Q: What does r2SCAN give for YScZn (Pnma)?
A: The −Re(ε)/Im(ε) at a wavelength of 633 nm is 0.06, the absorptance averaged over the solar spectrum in the opaque limit is 44 %, the visible light transmittance of a 10 nm film is 28 %, the width of the hyperbolic region is 0.00 eV and the interband ε$_2$ averaged over 800–2500 nm is 39.

Task: estimate the r²SCAN+rVV10 result for ZrTe2 (P63mc).
Answer: −Re(ε)/Im(ε) at a wavelength of 633 nm 0.07, absorptance averaged over the solar spectrum in the opaque limit 58 %, visible light transmittance of a 10 nm film 60 %, width of the hyperbolic region 0.03 eV and interband ε$_2$ averaged over 800–2500 nm 15